Computed values

According to PBEsol, the indium aluminum gallium nitride In₄AlGaN₆ (Pm) has a unit cell volume (Z = 1) of 166.0 Å³.

At the PBEsol level, Ni₂Co₂SiGe₃ (Pm) shows a unit cell volume of 100.6 Å³ and a number of formula units Z of 1.

According to PET-MAD-S 1.6+D3(BJ) (machine-learned potential), fluorite calcium fluoride has a unit cell volume (Z = 4) of 160.3 Å³.

At the r²SCAN level, YNaAs₂O₇ (C2) shows a volume of the unit cell (Z = 2) of 316.9 Å³ and a volume per atom of 14.41 Å³.